First-principles data

r2SCAN+rVV10 shifted to the HSE06 gap gives CsYMnTe3 (Cmcm) a real part of the refractive index for E ∥ a at 589 nm of 2.90, a nb(589 nm) of 2.55 and a real part of the refractive index for E ∥ c at 589 nm of 2.96. r2SCAN gives Ra2RuF8 (C2/m) an average QTAIM atomic volume of Ra of 28.7 Å^3, an average QTAIM atomic volume of Ru of 10.7 Å^3 and an average QTAIM atomic volume of F of 16.6 Å^3. r2SCAN+rVV10 predicts that orthorhombic Ag2GeS3(100) with a hexagonal TaSi2(10-10) overlayer has a shortest distance across the interface of 2.27 Å and an interface dipole barrier of -1.49 eV. r2SCAN gives Gd2Au2In (P4/mbm) a heat of formation of -0.86 eV/atom. HSE06 predicts that AuIn (I41/amd) has a near-Fermi-level density of states (DOS, window half-width ≈ 0.2 eV) of 0.333 states/eV per atom and a ⟨vF⟩ of 12.07 10⁵ m/s. PBEsol predicts that BaFeNiP2 (F222) has a near-Fermi-level density of states (DOS, window half-width ≈ 0.4 eV) of 0.670 states/eV per atom, a modulus of rigidity (Hill average) of 51.27 GPa, a VRH-averaged elastic modulus E of 127.7 GPa, a largest single-site spin moment (m_max) of 1.158 μB, a Voigt-Reuss-Hill Poisson ratio ν_VRH of 0.246 and a polycrystalline longitudinal elastic wave velocity vl of 5.051 km/s. r2SCAN gives IrPtAlSi3 (R3m) a crystal density of 8.78 g/cm3, an energy above the lowest-energy combination of other phases of 41 meV/atom, an atomization energy per atom of 5.72 eV/atom and a DOS at the Fermi level of 0.31 per eV per atom. r2SCAN+U gives MnV3O8 (C2) a heat of formation of -2.27 eV/atom. r2SCAN gives YMgPt6 (P4/mmm) (remark: metallic, and in good metals electrons carry most of the heat) a Pugh's ductility index (B/G) of 2.57, a longitudinal sound velocity of 4.24 km/s, a transverse sound velocity of 2.15 km/s, an average sound velocity of 2.41 km/s, a Debye temperature of 283 K and a κph,min of 0.74 W/(m·K). HSE06 gives a S(Ge) center in germanium disulfide (GeS2) (I-42d) a (−1/−2) level relative to the valence band maximum of 2.35 eV and a (−1/−2) level's depth below the conduction band minimum of 1.35 eV. r2SCAN predicts that Ca2Mg4Zn3 (C2/m) has a stiffness matrix element C11 of 83.8 GPa, a stiffness matrix element C12 of 15.5 GPa, a stiffness matrix element C13 of 22.8 GPa, a stiffness matrix element C22 of 73.8 GPa, a stiffness matrix element C23 of 23.7 GPa and a stiffness matrix element C33 of 59.0 GPa. GFN1-xTB (tight binding) predicts that CdPb3Se3Te (R3m) has an atomic volume of 28.7 Å^3/atom. r2SCAN gives a Ba2CaO3(10-12) slab (P-3m1) a VBM depth below vacuum of 3.25 eV. r2SCAN gives CaZn2As2 (P-3m1) (at a temperature of 300 K) a phonon thermal conductivity along the a axis of 5.3 W/(m·K), a lattice thermal conductivity along the b axis of 5.3 W/(m·K) and a lattice thermal conductivity along [001] of 3.3 W/(m·K). HSE06 gives CaAgInF6 (P42nm) an ε∞ of 2.18, a refractive index (RI) of 1.48, an optical anisotropy Δn of 0.028, a sub-bandgap reflectance of 0.037 and an optical polarizability of 9.58 Å³ per formula unit. r2SCAN predicts that YAuO3 (Pbcm) has a principal EFG component Vzz at the Y site of 6.54 ×10²¹ V/m² and an asymmetry parameter η of the Y EFG tensor of 0.69. r2SCAN+SOC predicts that a La2PtGa(010) slab (P21/m) (film 8.6 angstroms in thickness) has a work function Φ of 3.09 eV. r2SCAN+rVV10 predicts that PbBi2Te2Se2 (P2/m) (+3% uniaxial strain along [100], other dimensions held) has a theoretical E_gap of 0.58 eV. r2SCAN gives Ag5In2O6 (P-31m) a stiffness matrix element C11 of 151 GPa, a stiffness matrix element C12 of 116 GPa, a stiffness matrix element C13 of 89.0 GPa, a stiffness matrix element C33 of 254 GPa, a stiffness matrix element C44 of 11.0 GPa and a stiffness matrix element C15 of -2.7 GPa. r2SCAN gives La3MgAg2 (P4/mmm) a free-carrier plasma frequency of 3.79 eV, a root-mean-square Fermi velocity of 4.53 ×10⁵ m/s, a product of electrical resistivity ρ and carrier mean free path λ of 17.3 ×10⁻¹⁶ Ω m², a minimum plasma frequency of 3.46 eV, a ħω_p (max) of 3.94 eV and a best-axis ρλ of 16.5 ×10⁻¹⁶ Ω m². AFQMC on cohesion (against r2SCAN) predicts that β-B2O3 (Cmc21) has an AFQMC correction to the cohesive energy of -0.06 eV/atom. r2SCAN+U+rVV10 gives TlMnAuCl6 (C2) a formation energy relative to the convex hull of 86 meV/atom, a crystal density of 4.35 g/cm3 and a ΔHf (incl. SOC) of -0.924 eV/atom. HSE06+SOC predicts that BaMg4Si3 (P4/mmm) has a Seebeck coefficient at zero doping and 300 K with 1/τ(E) ∝ DOS(E) of -26 μV K⁻¹, a Seebeck coefficient at zero doping and 600 K with 1/τ(E) ∝ DOS(E) of -56 μV K⁻¹ and a Seebeck coefficient at zero doping and 900 K with 1/τ(E) ∝ DOS(E) of -58 μV K⁻¹. r2SCAN predicts that Sc4NiRu2 (R-3m) has a Ru quadrupolar coupling constant CQ (absolute value) of 7.31 MHz and a highest pure quadrupole resonance frequency of ruthenium of 2.19 MHz.